Computed values

PBE gives RuSn<sub>2</sub> (space group P4<sub>2</sub>/mnm, no. 136) a cell volume of 149.1 Å³, a number of formula units Z of 2 and a volume per atom of 24.85 Å³. LDA predicts that Mg3RhAl3Si2 (space group P-62m) has a volume of the unit cell of 149.2 Å³ and a number of formula units Z of 1. LDA predicts that In<sub>2</sub>CrAlO<sub>6</sub> (space group R3, no. 146) has a volume of the unit cell (hexagonal axes) of 306.1 Å³ and a number of atoms in the cell of 30. r2SCAN predicts that V<sub>3</sub>Re<sub>2</sub>Os<sub>2</sub>Al (space group R-3m, no. 166) has a volume of the conventional unit cell (hexagonal axes, Z = 3) of 327.8 Å³ and a volume per atom of 13.66 Å³. r2SCAN predicts that Ti<sub>2</sub>In<sub>2</sub>N (space group P-3m1, no. 164) has a unit cell volume of 81.75 Å³ and a number of atoms in the cell of 5. HSE06 gives Ba5Al6 (space group P-6m2) a unit-cell volume (11 atoms) of 358.5 Å³. r2SCAN predicts that Mg<sub>3</sub>Cd<sub>2</sub>O<sub>5</sub> (space group P6<sub>3</sub>/mmc, no. 194) has a cell volume V of 217.8 Å³ and a number of atoms in the cell of 20. r2SCAN gives Ca2LaTaO6 (space group Pc) a unit cell volume of 272.8 Å³, a number of formula units Z of 2 and a volume per atom of 13.64 Å³.